Calculated properties

We ran r2SCAN+rVV10 on smirnite (Bi2O2(TeO3)) and found that its isochoric specific heat at 298 K is 0.263 J/(g K).
When SiPN3 (space group P21) is calculated with DFT-r2SCAN, the isochoric specific heat at 298 K is 0.651 J/(g K).